* HfNbCoGe2 in C2/m, +1% biaxial strain in the (001) plane: MACE-MPA-0 (machine-learned potential) energy relative to the unstrained cell 2.305 meV/atom, mean in-plane stress, positive in tension 2.241 GPa
* CaAu(SeO3)2 in C2/c: DFT (r2SCAN) formation energy -1.2 eV per atom
* La3Zn2Ga in P4/mmm: DFT (r2SCAN) unscreened plasma energy of free electrons 3.97 eV, lowest plasmon 11.83 eV, plasmonic quality −ε1/ε2 at 633 nm 0.19, sunlight absorbed by an opaque piece 38 %, daylight through a 10 nm film 20 %, width of hyperbolic range 0.00 eV
* MgAs2 in I4122, at 4 GPa: DFT (PBEsol) calculated smallest direct gap 0.745 eV
* ScSb(100) on a NaCl(100) substrate: r2SCAN+rVV10 (remark: this method failed a lab check: work of separation) work of separation 0.24 J/m²
* MnNi9Sb2 in P4/mmm: DFT (r2SCAN) shear modulus 83.8 GPa, Young's modulus 218 GPa, Poisson ratio 0.30, density 9.42 g/cm³, hydrostatic bulk modulus 183 GPa, universal anisotropy index 0.26
* Na2CdGeO4 in I-4: DFT (PBEsol) hole mass (harmonic mean over directions) 2.852 m_e, shear modulus (Hill average) 21.36 GPa, Young's modulus (Hill average) 57.96 GPa, elastic constant C11 98.82 GPa, elastic constant C12 49.33 GPa
* Sc5Au in C2/m: DFT (r2SCAN) states at the Fermi level per eV per atom of its element (Sc 3d) 0.82, states at the Fermi level per eV per atom of its element (Au 5d) 0.11
* Ag2Hf(BO3)2 in C2/m, holes: r2SCAN + SOC Seebeck coefficient at 300 K (doping 1e+18 per cm³) 667 μV/K, Seebeck coefficient at 300 K (doping 1e+19 per cm³) 469 μV/K, Seebeck coefficient at 300 K (doping 1e+20 per cm³) 274 μV/K, Seebeck coefficient at 300 K (doping 1e+21 per cm³) 105 μV/K
* In3GaTe2Se2 in R3m, +1.2% (0001) biaxial strain: PET-OMat-S+D3(BJ) (machine-learned potential) energy relative to the unstrained cell 1.908 meV/atom, mean in-plane stress, positive in tension 0.820 GPa
* zinc-blende GaAs in F-43m, S on As's site next to S on As's site: hybrid DFT (HSE06) (remark: the host may rearrange around S_As–S_As(0)) binding energy (positive if they attract) (Fermi level at the conduction band's bottom) 0.12 eV, binding energy (positive if they attract) (between neutral defects) 0.12 eV
* phenacite (beryllium silicate): DFT (r2SCAN) net magnetic moment 0.0 μB per atom
* Cs2PdSb2 in C2/c, Pt_Pd, 1 of 6 replaced: DFT (PBEsol) substitution energy 0.1 eV
* Ni6RhPt in P4/mmm: DFT (r2SCAN) formation energy 0.0 eV per atom
* C22H18CoN2O10 in P-1: r2SCAN+rVV10 bulk over shear modulus 2.73, longitudinal sound speed 5.14 km/s, transverse sound speed 2.55 km/s, mean sound speed 2.86 km/s, Debye temperature 411 K, minimum lattice thermal conductivity 1.3 W/(m K)
* TiZr2Zn3 in P4/mmm: PET-OMat-S (machine-learned potential) lowest optical phonon at the zone centre (negative if imaginary) 101.6 cm⁻¹
* Li4Mn3V(PO4)4 in Pm: r2SCAN+U calculated least direct gap 2.89 eV
* La2Co3IrAs4 in P-4m2: DFT (r2SCAN) band centre from the Fermi level (filled shells, Ir 5d) -2.91 eV, electrons per atom (filled shells, As 4s) 1.5, band centre from the Fermi level (filled shells, As 4s) -11.77 eV, electrons per atom (filled shells, As 4p) 3.6, band centre from the Fermi level (filled shells, As 4p) -4.20 eV
* WN(10-10) on a Zn2SnO4(010) [spinel (110)] substrate: r2SCAN+rVV10 shortest distance across 1.78 Å, interface dipole 0.83 eV
* ScAuSi in P-6m2: r2SCAN + SOC (remark: The undoped crystal's own electrons and holes change the coefficient by 10 μV/K or more up to 10²⁰ per cm³ at 300 K, up to 10²⁰ at 600 K and up to 10²⁰ at 900 K, and the second set's often at heavier doping and lower temperature too. Those values, of which some even have their sign reversed, hang on the overlap, and on giving electrons and holes the same relaxation time. r2SCAN can close a real gap. HSE06 gives these bands no gap) undoped conductivity over relaxation time (a, 300 K) 49 ×10¹⁸ per Ω m s, undoped conductivity over relaxation time (a, 600 K) 54 ×10¹⁸ per Ω m s, undoped conductivity over relaxation time (a, 900 K) 62 ×10¹⁸ per Ω m s, undoped conductivity over relaxation time (c, 300 K) 29 ×10¹⁸ per Ω m s, undoped conductivity over relaxation time (c, 600 K) 27 ×10¹⁸ per Ω m s, undoped conductivity over relaxation time (c, 900 K) 28 ×10¹⁸ per Ω m s
* FeSi-type PdAl, [110]–[001] shear strain: +2.25%: DFT (r2SCAN) lowest optical phonon at the zone centre (negative if imaginary) 131.0 cm⁻¹
* (210)-oriented BiTiNbO6 surface in Pna21: DFT (r2SCAN) adsorption energy of NH3 by r2SCAN -1.14 eV
* Na3AlF6 in Immm: DFT (r2SCAN) hole mass (along c) 3.7 m_e, hole mass (along a) 5.0 m_e, hole mass (along b) 6.3 m_e
* Ni6InSi in P4/mmm: DFT (r2SCAN) (remark: metallic, and in good metals electrons carry most of the heat) bulk over shear modulus 2.39, longitudinal sound speed 5.89 km/s, transverse sound speed 3.05 km/s, mean sound speed 3.42 km/s, Debye temperature 451 K, minimum lattice thermal conductivity 1.3 W/(m K)